Simulation summary

According to r2SCAN+rVV10, WC-type molybdenum mononitride has a unit cell volume (2 atoms) of 20.04 Å³.

At the DFT-PBEsol level, Zn2GeSiN4 (I-4, No. 82) shows a unit cell volume of 172.1 Å³ and a number of formula units Z of 2.

At the DFT (r2SCAN) level, Zn7RuO2(O2)7 (P1) shows a unit cell volume of 234.5 Å³, a number of formula units Z of 1 and a volume per atom of 9.770 Å³.

At the DFT (r2SCAN) level, SrCuGa (P-6m2, No. 187) shows a unit cell volume of 71.01 Å³ and a number of formula units Z of 1.